First-principles data

the Gd2Si2O7 (010) surface (space group Pnma) (Gd-terminated, with 2 O beneath) was studied in r²SCAN, where its energy of filled surface states above the top of the valence band equals 0.15 eV, its E_CBM − ESS (lowest unoccupied surface state) equals 1.62 eV and its half the trace of the surface stress tensor (tensile positive) equals -0.4 N/m.
Within r2SCAN+rVV10, the ordered Rb0.5Li0.5Br (001) surface (space group Cmcm) (terminated by a half layer of RbLiBr, with Br beneath) is found to have an energy of filled surface states above the top of the valence band of 0.18 eV, an E_CBM − ESS (lowest unoccupied surface state) of 0.11 eV and a half the trace of the surface stress tensor (tensile positive) of 0.0 N/m.
Within r²SCAN, the (010) face of strontium neodymium bismuth oxide (Sr2NdBiO6) (space group P21/c) (O-terminated, with O and SrO beneath) (remark: 4f levels left out) is found to have an energy of filled surface states above the top of the valence band of 0.66 eV, an E_CBM − ESS (lowest unoccupied surface state) of 0.27 eV and a half the trace of the surface stress tensor (tensile positive) of 0.3 N/m.
Within r²SCAN, the ABW-type LiZnPO4·H2O (010) surface (LiO2H-terminated, with Zn beneath) is found to have an energy of filled surface states above the top of the valence band of 0.51 eV and a half the trace of the surface stress tensor (tensile positive) of 0.8 N/m.
Within r²SCAN, the (10-2) surface of LuTa3O9 (space group P21/m) (ending in 2 O over 2 O and O) is found to have an energy of filled surface states above the top of the valence band of 0.79 eV and a half the trace of the surface stress tensor (tensile positive) of 0.9 N/m.
Within r²SCAN, the (10-14) face of lithium ruthenium fluoride (LiRuF6) (space group R-3) (F-terminated, with F beneath) is found to have an energy of filled surface states above the top of the valence band of 0.51 eV, an E_CBM − ESS (lowest unoccupied surface state) of 0.13 eV and a half the trace of the surface stress tensor (tensile positive) of 0.1 N/m.
The (10-11) face of indium aluminum oxide (InAlO3) (space group P63/mmc) (terminated by a half layer of In, with 2 O beneath) was studied in r²SCAN, where its energy of filled surface states above the top of the valence band equals 0.46 eV, its E_CBM − ESS (lowest unoccupied surface state) equals 1.00 eV and its half the trace of the surface stress tensor (tensile positive) equals 0.8 N/m.
the In2Ge2O7 (110) surface (space group Fd-3m) (terminated by a half layer of O, with a half layer of InGe, a half layer of O and InGeO3 beneath) was studied in r²SCAN, where its energy of filled surface states above the top of the valence band equals 0.33 eV and its half the trace of the surface stress tensor (tensile positive) equals 3.4 N/m.
the BaCa2MgSi2O8 (0001) surface (space group P-3) (terminated by a half layer of BaO2, with Si beneath) was studied in r²SCAN, where its energy of filled surface states above the top of the valence band equals 0.36 eV, its E_CBM − ESS (lowest unoccupied surface state) equals 0.91 eV and its half the trace of the surface stress tensor (tensile positive) equals 1.5 N/m.
Within r2SCAN+rVV10, the (101) face of barium manganese sulfide (Ba2MnS3) (space group Pnma) (Ba-terminated, with 2 S and BaS beneath) is found to have an energy of filled surface states above the top of the valence band of 0.22 eV and a half the trace of the surface stress tensor (tensile positive) of -0.2 N/m.
the diopside-type CaMgGe2O6 (010) surface (terminated by 2 O, with Ca beneath) was studied in r²SCAN, where its energy of filled surface states above the top of the valence band equals 0.49 eV and its half the trace of the surface stress tensor (tensile positive) equals 0.9 N/m.
the ordered inverse spinel Mg2SnO4 (001) surface (space group P4122) (terminated by a half layer of Mg, with MgSnO4 beneath) was studied in r²SCAN, where its energy of filled surface states above the top of the valence band equals 0.59 eV and its half the trace of the surface stress tensor (tensile positive) equals 0.6 N/m.
the Ba2NH (0001) surface (space group R-3m) (terminated by a half layer of H, with Ba beneath) was studied in r²SCAN, where its energy of filled surface states above the top of the valence band equals 0.13 eV and its half the trace of the surface stress tensor (tensile positive) equals -0.3 N/m.
Within r2SCAN+U, the mullite-type Bi2Fe4O9 (100) surface (Bi-terminated, with FeO beneath) is found to have an energy of filled surface states above the top of the valence band of 0.39 eV and a half the trace of the surface stress tensor (tensile positive) of 0.0 N/m.
Within r²SCAN, the (11-2) face of sodium gallium chromium oxide (NaGaCr2O8) (space group C2/m) (O-terminated, with O beneath) is found to have an energy of filled surface states above the top of the valence band of 0.27 eV and a half the trace of the surface stress tensor (tensile positive) of 0.4 N/m.
Within r2SCAN+U, the (10-1) face of magnesium nickel oxide (Mg2NiO3) (space group C2/m) (Mg2NiO3-terminated, with Mg2NiO3 beneath) is found to have an energy of filled surface states above the top of the valence band of 0.18 eV, an E_CBM − ESS (lowest unoccupied surface state) of 0.73 eV and a half the trace of the surface stress tensor (tensile positive) of 3.5 N/m.
Within r²SCAN, the CaCO3 (001) surface (space group P-1) (O-terminated, with CaC beneath) is found to have an energy of filled surface states above the top of the valence band of 0.23 eV and a half the trace of the surface stress tensor (tensile positive) of 1.0 N/m.
Within r²SCAN, the (11-20) surface of ScGaO3 (space group P63cm) (ending in Ga3O5 over O) is found to have an energy of filled surface states above the top of the valence band of 0.18 eV and a half the trace of the surface stress tensor (tensile positive) of 2.1 N/m.
the BaP4Te2 (001) surface (space group Pnma) (P-terminated, with P and BaTe beneath) was studied in r2SCAN+rVV10, where its energy of filled surface states above the top of the valence band equals 0.30 eV and its half the trace of the surface stress tensor (tensile positive) equals 0.2 N/m.
The (100) face of barium chromium oxide (Ba2CrO4) (space group Pnma) (terminated by O (out of BaO), with Ba (out of BaO) and Ba beneath) was studied in r2SCAN+U, where its energy of filled surface states above the top of the valence band equals 0.30 eV and its half the trace of the surface stress tensor (tensile positive) equals 0.3 N/m.
Within r2SCAN+U, the (10-10) surface of BaNiF6 (space group R-3m) (ending in F (out of 3 F) over 2 F (out of 3 F) and BaNi) is found to have an energy of filled surface states above the top of the valence band of 0.37 eV and a half the trace of the surface stress tensor (tensile positive) of 0.6 N/m.
The (10-1) surface of CsSi(P2O7)F (space group P21) (ending in F over Si, O and CsO2) was studied in r²SCAN, where its energy of filled surface states above the top of the valence band equals 0.99 eV and its half the trace of the surface stress tensor (tensile positive) equals -0.2 N/m.
Within r2SCAN+rVV10, the C2H6N4O4PRb (110) surface (space group Fdd2) (H-terminated, with O (out of O2H2), N, C (out of CH), H, H (out of CH), H, ON, OH2 (out of O2H2), 2 N and O beneath) is found to have an energy of filled surface states above the top of the valence band of 0.38 eV, an E_CBM − ESS (lowest unoccupied surface state) of 0.30 eV and a half the trace of the surface stress tensor (tensile positive) of 0.2 N/m.
Within r²SCAN, the glaserite-type Cs1.5Na0.5MoO4 (01-11) surface (terminated by a half layer of Cs, with O beneath) is found to have an energy of filled surface states above the top of the valence band of 0.20 eV and a half the trace of the surface stress tensor (tensile positive) of 0.4 N/m.
the ordered Cd0.5Zn0.5Se (100) surface (space group Pnma) (CdSe-terminated, with Zn beneath) was studied in r2SCAN+rVV10, where its energy of filled surface states above the top of the valence band equals 0.48 eV and its half the trace of the surface stress tensor (tensile positive) equals -0.1 N/m.
The (100) face of Y2VO4(PO4) (space group I-4m2) (O-terminated, with O and Y2VO4P beneath) was studied in r²SCAN, where its energy of filled surface states above the top of the valence band equals 0.40 eV and its half the trace of the surface stress tensor (tensile positive) equals 1.4 N/m.
The (010) face of rossite (CaV2O6·4H2O) (H-terminated, with O (out of OH), H (out of OH), H and O beneath) was studied in r²SCAN, where its energy of filled surface states above the top of the valence band equals 0.15 eV and its half the trace of the surface stress tensor (tensile positive) equals 0.7 N/m.
the Ho2O2S (01-11) surface (space group P-3m1) (O-terminated, with Ho beneath) was studied in r²SCAN (remark: 4f levels left out), where its energy of filled surface states above the top of the valence band equals 0.24 eV and its half the trace of the surface stress tensor (tensile positive) equals 1.9 N/m.
Within r2SCAN+rVV10, the (1-11) surface of Au2SnF8 (space group P-1) (ending in F over F and AuF) is found to have an energy of filled surface states above the top of the valence band of 0.40 eV and a half the trace of the surface stress tensor (tensile positive) of 1.3 N/m.
the Y2As4O9 (010) surface (space group P-1) (O-terminated, with Y beneath) was studied in r²SCAN, where its energy of filled surface states above the top of the valence band equals 0.15 eV, its E_CBM − ESS (lowest unoccupied surface state) equals 0.42 eV and its half the trace of the surface stress tensor (tensile positive) equals 0.2 N/m.
Within r²SCAN, the ThGeO4 (101) surface (space group I41/a) (O-terminated, with Ge beneath) is found to have an energy of filled surface states above the top of the valence band of 0.54 eV and a half the trace of the surface stress tensor (tensile positive) of -1.3 N/m.